[r²SCAN] Ba2 Cu1 Pt4 Zn3 (P-4m2): Drude plasma energy ħΩ_p = 3.48 eV, Fermi velocity v_F (rms) = 5.94 ×10⁵ m/s, ρ_0λ product = 28.8 ×10⁻¹⁶ Ω m², minimum plasma frequency = 2.54 eV, largest intraband plasma frequency = 3.87 eV, best-axis ρλ = 25.1 ×10⁻¹⁶ Ω m²
[r²SCAN] Pd14 Sn1 Ti1 (P4/mmm): Drude plasma energy ħΩ_p = 3.72 eV, Fermi velocity v_F (rms) = 2.98 ×10⁵ m/s, ρ_0λ product = 12.5 ×10⁻¹⁶ Ω m², minimum plasma frequency = 3.31 eV, largest intraband plasma frequency = 3.91 eV, best-axis ρλ = 12.0 ×10⁻¹⁶ Ω m²
[r2SCAN+rVV10] Ba6 Br2 I3 Sb1 (C2/m): Drude plasma energy ħΩ_p = 3.25 eV, Fermi velocity v_F (rms) = 5.55 ×10⁵ m/s, ρ_0λ product = 27.2 ×10⁻¹⁶ Ω m², minimum plasma frequency = 3.18 eV, largest intraband plasma frequency = 3.38 eV, best-axis ρλ = 25.4 ×10⁻¹⁶ Ω m²
[r²SCAN] Al3 Ca1 Pd2 (Cmcm): Drude plasma energy ħΩ_p = 4.41 eV, Fermi velocity v_F (rms) = 5.85 ×10⁵ m/s, ρ_0λ product = 16.0 ×10⁻¹⁶ Ω m², minimum plasma frequency = 3.78 eV, largest intraband plasma frequency = 4.73 eV, best-axis ρλ = 14.0 ×10⁻¹⁶ Ω m²
[r²SCAN] Ni3 Se4 Te2 (C2/m): Drude plasma energy ħΩ_p = 2.22 eV, Fermi velocity v_F (rms) = 3.35 ×10⁵ m/s, ρ_0λ product = 36.9 ×10⁻¹⁶ Ω m², minimum plasma frequency = 1.45 eV, largest intraband plasma frequency = 3.08 eV, best-axis ρλ = 21.3 ×10⁻¹⁶ Ω m²
[r²SCAN] Al2 C1 Fe2 Y1 (P4/mmm): Drude plasma energy ħΩ_p = 3.03 eV, Fermi velocity v_F (rms) = 3.61 ×10⁵ m/s, ρ_0λ product = 20.8 ×10⁻¹⁶ Ω m², minimum plasma frequency = 2.84 eV, largest intraband plasma frequency = 3.13 eV, best-axis ρλ = 20.0 ×10⁻¹⁶ Ω m²
[r²SCAN] Ce2Rh2Tl (P4/mbm): Drude plasma energy ħΩ_p = 2.17 eV, Fermi velocity v_F (rms) = 1.76 ×10⁵ m/s, ρ_0λ product = 21.0 ×10⁻¹⁶ Ω m², minimum plasma frequency = 2.13 eV, largest intraband plasma frequency = 2.25 eV, best-axis ρλ = 20.8 ×10⁻¹⁶ Ω m²
[r²SCAN] Ru2 Si1 (C2/m): Drude plasma energy ħΩ_p = 4.12 eV, Fermi velocity v_F (rms) = 3.71 ×10⁵ m/s, ρ_0λ product = 11.7 ×10⁻¹⁶ Ω m², minimum plasma frequency = 2.34 eV, largest intraband plasma frequency = 4.97 eV, best-axis ρλ = 8.68 ×10⁻¹⁶ Ω m²